Calculated properties

With PBE0, we obtain for Ag2YGaSe4 (I-4) a K0 of 49 GPa. With r²SCAN, we obtain for the (210) surface of PtAsP (P213) (ending in As over half a plane of Pt and P, from the bulk band edges) a conduction band minimum below the vacuum level of 4.42 eV. With r²SCAN, we obtain for MgTaRu2 (P4/mmm) a N(EF) of 0.49 per eV per atom. With r²SCAN, we obtain for KNaThF6 (P-3) (at a temperature of 300 K) a frequency ω at which the normalized cumulative κL of 100 nm grains reaches 50% of 44 cm^-1 and a frequency ω at which the normalized cumulative κL of 100 nm grains reaches 90% of 233 cm^-1. With r²SCAN, we obtain for a (010)-oriented Lu2Cu(SO4)2(TeO3)2 surface (P-1) (terminated by O over 2 O) an energy separation of unfilled surface states below the conduction-band bottom of 0.14 eV and a tensile surface stress τ averaged over in-plane directions of 0.7 N/m. With r2SCAN+U, we obtain for elpasolite Cs2LiCeCl6 a μ_0M_s of 0.038 T. Calculations on CoNiGa2 (P4/mmm) ((3,3) superlattice) with HSE yield a density of states within about 0.4 eV of the Fermi energy of 0.321 states/eV per atom, a spin polarisation in the vicinity of the Fermi level of -12.30 % and a maximum local spin moment of 1.235 μB. With r2SCAN+rVV10 shifted to the HSE06 gap, we obtain for Cs2SrYbSb2 (P-4m2) a n⊥c (λ = 589 nm) of 2.58 and a refractive index along the c axis at 589 nm of 2.59. With DD-RSH-CAM, we obtain for a N self-interstitial (N_i) in Hf3N4 (C2/m) a (+3/+2) charge transition level above the VBM of 0.59 eV, a (+3/+2) charge transition level below the CBM of 1.40 eV, a (0/-1) charge transition level above the VBM of 1.96 eV and a (0/-1) charge transition level below the CBM of 0.03 eV. Calculations on O on N's site in MgGeN2 (I-42d) (in equilibrium with the phases into which the crystal would decompose) with r2SCAN with HSE06 band edges (remark: further charges may be stable) yield a defect formation energy at the valence band maximum (q = +1) of -0.62 eV and a defect formation energy at the valence band maximum (q = -1) of 6.99 eV. With r²SCAN, we obtain for Y5Rh2Ir (Pbam) a DOS at the Fermi level (SOC included) of 0.49 per eV per atom and a cohesive energy with SOC of 5.37 eV atom⁻¹. With HSE, we obtain for Ra2La2Fe4O11 (Cmmm) a maximum absolute site-projected moment within Fe spheres of 3.90 μB. With r2SCANh, we obtain for WSiO5 (C2/c) a net magnetization of 0.00 Bohr magnetons per atom. Calculations on Y4RhIr2 (R-3m) with r²SCAN yield an electric field gradient Vzz at Rh of -0.62 ×10²¹ V/m² and an EFG asymmetry parameter η at the Rh site of 0.00. Calculations on Ba2Pt4AgSb3 (P-4m2) with r²SCAN yield a N(EF) of 0.41 per eV per atom. Calculations on TiZr2S2Se4 (C2/m) ((010) biaxial strain, ε = +2.25%) with GFN1-xTB (tight binding) (remark: doubtful: it relaxed to a cell whose proportions differ from the given one's by over 8%) yield a lowest Γ-point phonon frequency excluding acoustic modes (imaginary reported as negative) of 45.20 cm^-1.